{"compound": "chalcopyrite MgSiAs2", "space_group": "I-42d", "system": "As vacancy", "method": "r²SCAN with HSE06 band edges", "(3+/2+) defect level above the top of the valence band [eV]": 0.04, "(3+/2+) defect level below the bottom of the conduction band [eV]": 1.77, "(2+/+) defect level above the top of the valence band [eV]": 0.08, "(2+/+) defect level below the bottom of the conduction band [eV]": 1.73, "(+/0) defect level above the top of the valence band [eV]": 0.68, "donor ionization energy (+/0) [eV]": 1.12}